DFT results

Within r2SCAN meta-GGA, BaSrPbF6 (space group Imm2) (-2% uniaxial strain along [100]) is found to have a theoretical minimum direct energy gap of 5.764 eV.

Within HSE12s, C9H6FNO3Se (space group P-1, triclinic) (in the C9H6FNO3S lattice) is found to have a theoretical minimum direct energy gap of 3.898 eV.

Within HSE06 hybrid DFT, Sn3Br4I2 (space group P-3m1) (-1% biaxial strain in the (0001) plane) is found to have a theoretical minimum direct energy gap of 2.623 eV.

Within GGA-PBEsol, a (100) slab of BaSr3Sb2O (space group I4mm, tetragonal) (thickness t = 9.9 Å) is found to have a theoretical minimum direct energy gap of 0.411 eV.